Computed values

Crystal & Space group & Method & Result \\
\hline
SnSiGe2 & R3m & PBE & unit-cell volume (hexagonal axes, 12 atoms) 310.0 Å³ \\
Na3Tl3ZnBr8 & R-3m & r2SCAN+rVV10 & volume of the conventional unit cell (hexagonal axes, 45 atoms) 1405 Å³; volume per atom 31.23 Å³ \\